r2SCAN meta-GGA run on tetragonal neptunium tetraboride [#127], 237Np Mössbauer spectrum finished: Np isomer shift relative to NpAl2 = 15 mm/s
r2SCAN meta-GGA run on trigonal CsRbNpBr6 [#163], 237Np Mössbauer spectrum finished: Np isomer shift relative to NpAl2 = -2 mm/s
r2SCAN+rVV10 run on orthorhombic BaNpS3 [#62], 237Np Mössbauer spectrum finished: Np isomer shift relative to NpAl2 = -5 mm/s
r2SCAN meta-GGA run on rhombohedral Ag6NpCl12 [#148], 237Np Mössbauer spectrum finished: Np isomer shift relative to NpAl2 = -4 mm/s
r2SCAN meta-GGA run on RaNpO3 [Imma], 237Np Mössbauer spectrum finished: Np isomer shift relative to NpAl2 = -10 mm/s